Simulation summary

We ran HSE06 on Ba<sub>3</sub>AlN<sub>3</sub> in P6<sub>3</sub>/m (elements: metals) and found that its energy of the cheapest swap of two unlike atoms is 3.26 eV.

When Ta<sub>3</sub>Al in Cmcm is calculated with r2SCAN, the energy of the cheapest swap of two unlike atoms is 1.32 eV.

We ran r2SCAN on ScCoGe in Pnma (elements: metals) and found that its energy of the cheapest swap of two unlike atoms is 2.54 eV.

We ran r2SCAN on Fe2TaGe in Fm-3m (elements: metals) and found that its energy of the cheapest swap of two unlike atoms is 1.58 eV.

When Sc2Be17 in R-3m (elements: metals) is calculated with r2SCAN, the energy of the cheapest swap of two unlike atoms is 3.87 eV.

When K<sub>2</sub>Zr<sub>3</sub>N<sub>4</sub>Te in P4/nmm (elements: metals) is calculated with r2SCAN, the energy of the cheapest swap of two unlike atoms is 0.97 eV.

We ran r2SCAN+rVV10 on CaBe<sub>2</sub>As<sub>2</sub> in Pnma (remark: another defect is cheaper) and found that its energy of the cheapest swap of two unlike atoms is 4.02 eV.

When D022 VPd<sub>3</sub> is calculated with r2SCAN, the energy of the cheapest swap of two unlike atoms is 0.51 eV.

When Co3Ge2S2 in R-3m (elements: metals) is calculated with r2SCAN, the energy of the cheapest swap of two unlike atoms is 2.58 eV.

When CsCu<sub>2</sub>VSe<sub>4</sub> in Ama2 (elements: metals) is calculated with r2SCAN, the energy of the cheapest swap of two unlike atoms is 2.23 eV.

We ran r2SCAN+rVV10 on Sb<sub>4</sub>Te<sub>3</sub>Se<sub>3</sub> in Cm and found that its energy of the cheapest swap of two unlike atoms is 0.96 eV.